| crystal | space group | theory | result |
|---|---|---|---|
| GeSi2O6 | C2 | GGA-PBEsol | unit cell volume 233.6 Å³; number of formula units Z 2 |
| Sn3HfO8 | P422 | GGA-PBEsol | unit cell volume 133.3 Å³; number of atoms in the cell 12; volume per atom 11.10 Å³ |
| Ga2InN3 | P6_3mc | PET-MAD-S 1.6 (machine-learned potential) | unit cell volume (12 atoms) 152.8 Å³ |
| bismuth dioxide (BiO2) | I4_1/amd | optB88-vdW | unit cell volume (12 atoms) 225.1 Å³ |